Simulation summary

With GW (G0W0 from r2SCAN), we obtain for GeNb2O6 (No. 9) a computed band gap of 3.26 eV.
Calculations on a random alloy of Lu2Ti1.3Sn0.7O7 (Fd-3m) with hybrid DFT (HSE06) yield a computed band gap of 4.64 eV.
Calculations on In2GeS (No. 166) (on the lattice of In2SiS) with DFT-PBEsol yield a computed band gap of 0.00 eV.
Calculations on VZrCN (No. 160) (+1% uniaxial strain along [0001], other dimensions held) with TPSS yield a computed band gap of 0.00 eV.
Calculations on BaNi3P3 (Pm-3n) with DFT (r2SCAN) yield a computed band gap of 0.00 eV.
Calculations on Ga4AlN2As3 (No. 160) (-0.5% biaxial strain in the (0001) plane) with optB86b-vdW yield a computed band gap of 0.00 eV.
Calculations on the Au5Ag2(001) surface (No. 15) (14.9 Å film) with HISS yield a computed band gap of 0.00 eV.
Calculations on K2TlTiBr6 (No. 2) with hybrid DFT (HSE06) yield a computed band gap of 2.51 eV.
With r2SCAN+D3(BJ), we obtain for VF2Cl2 (No. 13) (at 4.5 GPa) a computed band gap of 0.20 eV.
Calculations on AgPO4 (No. 15) with hybrid DFT (HSE06) yield a computed band gap of 2.38 eV.
Calculations on rhombohedral BiAlO3 with hybrid DFT (HSE06) yield a computed band gap of 4.07 eV.
With hybrid DFT (HSE06), we obtain for KIF (No. 139) a computed band gap of 1.98 eV.